compound	space group	system	method	linear specific heat coefficient γ [mJ/(mol K²)]
hexagonal YNi₂Ga intermetallic	P6₃/mmc	biaxial ε∥ = -3%, (0001) plane	PBEsol+DMFT	6.132